Calculations on Rh4Zn3Ge in P4/mmm (element: Zn) with PBEsol, harmonic yield a lowest optical phonon at Γ (negative if imaginary) by PBEsol of 105 cm⁻¹, a highest phonon at Γ without the LO shift by PBEsol of 265 cm⁻¹, a lowest phonon among the waves that double the cell (negative if imaginary) by PBEsol of 79 cm⁻¹, a most imaginary phonon (negative, or 0 if there is none) by PBEsol of 0 cm⁻¹, a top of the phonon spectrum by PBEsol of 267 cm⁻¹ and a mean phonon frequency by PBEsol of 173 cm⁻¹.